According to r2SCAN meta-GGA, anatase hafnium dioxide (HfO2) has a vib. entropy (50 K) of 4.5 J/(mol K), a vib. entropy (100 K) of 15.9 J/(mol K), a vib. entropy (200 K) of 40.5 J/(mol K), a vib. entropy (298 K) of 61.2 J/(mol K), a vib. entropy (600 K) of 105.9 J/(mol K) and a vib. entropy (1000 K) of 142.2 J/(mol K). Experimentally, HfO2 (phase not stated) has a standard entropy of 59.3 J/(mol K) (298 K). At the r2SCAN+rVV10 level, cubic Cs4PtH6 (space group Im-3m) shows an E_hull of 73 meV per atom, a cohesive energy per atom of 2.46 eV/atom, an electronic DOS g(EF) of 0.40 per eV per atom, a band value of the electronic specific heat coefficient of 10.3 mJ/(mol K²), a volumetric mass density of 3.54 g/cm3 and a ΔEf with SOC of -0.348 eV/atom. At the r2SCAN meta-GGA level, orthorhombic HfTa2Ru (space group Immm) shows an E_hull of 74 meV per atom, a cohesive energy per atom of 7.51 eV/atom, an electronic DOS g(EF) of 0.45 per eV per atom, a band value of the electronic specific heat coefficient of 4.24 mJ/(mol K²), a volumetric mass density of 15.21 g/cm3 and a ΔEf with SOC of -0.368 eV/atom. According to r2SCAN meta-GGA, Y5PSe4 (space group I4/mmm) has an E_hull of 26 meV per atom, a cohesive energy per atom of 5.43 eV/atom, an electronic DOS g(EF) of 0.41 per eV per atom, a band value of the electronic specific heat coefficient of 9.7 mJ/(mol K²) and a volumetric mass density of 5.54 g/cm3. At the r2SCAN meta-GGA level, tetragonal Co3NiPt4 (space group I4/mmm) shows an E_hull of 0.0 meV per atom, a cohesive energy per atom of 5.33 eV/atom, an electronic DOS g(EF) of 0.77 per eV per atom, a band value of the electronic specific heat coefficient of 14.56 mJ/(mol K²), a volumetric mass density of 15.84 g/cm3 and a ΔEf with SOC of -0.130 eV/atom. According to PBEsol+DMFT, orthorhombic CoNi2 (space group Fmmm) has a Sommerfeld constant of 75.00 mJ/(mol K²). At the r2SCAN+rVV10 level, a-SiB1.667C2.095 (density 2.629 g/cm³) (remark: a learned potential made the glass) shows a lattice vibrational entropy at 300 K of 0.977 k_B per atom and a zero-point energy (ZPE) of 120 meV per atom. According to PBEsol+DMFT, hexagonal Ta2CoAl3 (space group P63/mmc) has a Sommerfeld constant of 16.116 mJ/(mol K²). At the r2SCAN+U level, orthorhombic ZnNiTiO4 (space group Imma) shows a vib. entropy (50 K) of 5.6 J/(mol K), a vib. entropy (100 K) of 27.3 J/(mol K), a vib. entropy (200 K) of 79.8 J/(mol K), a vib. entropy (298 K) of 127.4 J/(mol K), a vib. entropy (600 K) of 232.4 J/(mol K) and a vib. entropy (1000 K) of 317.8 J/(mol K). According to PBEsol+DMFT, the tetragonal SrFeB(1 0 0) surface (space group P4/nmm) (t_film = 9.2 Å) has a Sommerfeld constant of 11.643 mJ/(mol K²). According to r2SCAN meta-GGA, orthorhombic La2CoSn4 (space group Amm2) has an E_hull of 6 meV per atom, a cohesive energy per atom of 4.28 eV/atom, an electronic DOS g(EF) of 0.40 per eV per atom, a band value of the electronic specific heat coefficient of 6.65 mJ/(mol K²), a volumetric mass density of 7.25 g/cm3 and a ΔEf with SOC of -0.619 eV/atom. At the r2SCAN meta-GGA level, Ag2Zn(CO3)2 (space group R-3) shows a vib. entropy (50 K) of 33 J/(mol K), a vib. entropy (100 K) of 91 J/(mol K), a vib. entropy (200 K) of 186 J/(mol K), a vib. entropy (298 K) of 254 J/(mol K), a vib. entropy (600 K) of 403 J/(mol K) and a vib. entropy (1000 K) of 528 J/(mol K). At the r2SCAN meta-GGA level, orthorhombic Li2Ga2GeS6 (space group Fdd2) shows a vib. entropy (50 K) of 32 J/(mol K), a vib. entropy (100 K) of 98 J/(mol K), a vib. entropy (200 K) of 221 J/(mol K), a vib. entropy (298 K) of 312 J/(mol K), a vib. entropy (600 K) of 493 J/(mol K) and a vib. entropy (1000 K) of 630 J/(mol K). At the PET-OMAD-S (machine-learned potential) level, scheelite-type zirconium germanate (ZrGeO4) (under an applied pressure of 5 GPa) shows a lowest zone-centre optic mode frequency (negative when imaginary) of 160.0 cm-1, an average linear CTE at 300 K of 4.134 10⁻⁶/K, a mode-averaged Grüneisen parameter at T = 300 K of 1.012, a constant-pressure heat capacity at 300 K of 107.70 J/(mol K) and a S at 298.15 K of 94.68 J/(mol K). At the r2SCAN meta-GGA level, orthorhombic NaPdPu2S4 (space group Cmcm) shows an E_hull of 78 meV per atom, a cohesive energy per atom of 4.58 eV/atom, an electronic DOS g(EF) of 0.65 per eV per atom, a band value of the electronic specific heat coefficient of 12.16 mJ/(mol K²), a volumetric mass density of 6.79 g/cm3 and a ΔEf with SOC of -1.630 eV/atom. At the r2SCAN meta-GGA level, orthorhombic Ba6RhAu2 (space group Pnnm) shows an E_hull of 0.0 meV per atom, a cohesive energy per atom of 3.20 eV/atom, an electronic DOS g(EF) of 0.56 per eV per atom, a band value of the electronic specific heat coefficient of 11.97 mJ/(mol K²), a volumetric mass density of 5.21 g/cm3 and a ΔEf with SOC of -0.472 eV/atom. At the r2SCAN meta-GGA level, rhombohedral copper chromium disulfide (CuCrS2) (space group R3m) shows a vib. entropy (50 K) of 10.4 J/(mol K), a vib. entropy (100 K) of 33.6 J/(mol K), a vib. entropy (200 K) of 78.8 J/(mol K), a vib. entropy (298 K) of 112.4 J/(mol K), a vib. entropy (600 K) of 178.4 J/(mol K) and a vib. entropy (1000 K) of 228.4 J/(mol K). At the r2SCAN meta-GGA level, ScHf4P5 (space group R-3m) shows an E_hull of 47 meV per atom, a cohesive energy per atom of 6.09 eV/atom, an electronic DOS g(EF) of 0.35 per eV per atom, a band value of the electronic specific heat coefficient of 8.3 mJ/(mol K²), a volumetric mass density of 8.44 g/cm3 and a ΔEf with SOC of -1.445 eV/atom. According to r2SCAN meta-GGA, tetragonal YScTi2Ge2 (space group P4mm) has an E_hull of 13 meV per atom, a cohesive energy per atom of 5.01 eV/atom, an electronic DOS g(EF) of 0.32 per eV per atom, a band value of the electronic specific heat coefficient of 4.44 mJ/(mol K²) and a volumetric mass density of 5.21 g/cm3. At the PBEsol+DMFT level, orthorhombic GdYCuO4 (space group Cmcm) shows a Sommerfeld constant of 3.738 mJ/(mol K²). At the r2SCAN+rVV10 level, a-Si32.2Ba1.7O66.1 (remark: a learned potential made the glass) shows a lattice vibrational entropy at 300 K of 1.74 k_B per atom and a zero-point energy (ZPE) of 103 meV per atom. At the r2SCAN meta-GGA level, tetragonal La2Co2Ga (space group P4/mbm) shows an E_hull of 187 meV per atom, a cohesive energy per atom of 4.15 eV/atom, an electronic DOS g(EF) of 0.98 per eV per atom, a band value of the electronic specific heat coefficient of 11.50 mJ/(mol K²) and a volumetric mass density of 7.22 g/cm3. At the PET-OMAD-S (machine-learned potential) level, tetragonal NbPt (space group P4/mmm) shows a lowest zone-centre optic mode frequency (negative when imaginary) of 134.1 cm-1, an average linear CTE at 300 K of 10.42 10⁻⁶/K, an in-plane (⊥ c) coefficient of linear thermal expansion at 300 K of 10.82 10⁻⁶/K, a c-axis coefficient of thermal expansion (CTE) at 300 K of 9.605 10⁻⁶/K, a mode-averaged Grüneisen parameter at T = 300 K of 2.731 and a constant-pressure heat capacity at 300 K of 48.92 J/(mol K). According to r2SCAN meta-GGA, rhombohedral YNb2Fe9 (space group R-3m) has an E_hull of 7 meV per atom, a cohesive energy per atom of 4.93 eV/atom, an electronic DOS g(EF) of 0.59 per eV per atom, a band value of the electronic specific heat coefficient of 16.7 mJ/(mol K²) and a volumetric mass density of 7.68 g/cm3.